{"formula": "amorphous B62N29C9 at 3.236 g/cm³", "xc": "r2SCAN+rVV10", "remark": "a learned potential made the glass; the glass is under strong stress", "phonon entropy Sph (T = 300 K) [k_B per atom]": 0.577, "ZPE [meV/atom]": 150}
{"formula": "melt-quenched amorphous Si₀.₇₂B₀.₁₁Al₀.₁La₀.₀₇O₀.₉₇N₀.₅₉", "xc": "r2SCAN+rVV10", "remark": "a learned potential made the glass", "phonon entropy Sph (T = 300 K) [k_B per atom]": 1.55, "ZPE [meV/atom]": 105}
{"formula": "melt-quenched amorphous Ge₂₆Se₅₂S₂₂ (at.%)", "xc": "r2SCAN+rVV10", "remark": "a learned potential made the glass", "phonon entropy Sph (T = 300 K) [k_B per atom]": 4.51, "ZPE [meV/atom]": 32.7}
{"formula": "melt-quenched amorphous C₆₂H₈N₁₆Si₁₄ (2.370 g/cm3)", "xc": "r2SCAN+rVV10", "remark": "a learned potential made the glass", "phonon entropy Sph (T = 300 K) [k_B per atom]": 0.908, "ZPE [meV/atom]": 154}